LuSc2Sn3O6 (C2/m) by rVV10 (remark: doubtful: it includes the strain energy of another functional's geometry) -> energy of mixing from ScSnO2 and LuSnO2 in the R-3m structure 3.549 meV/atom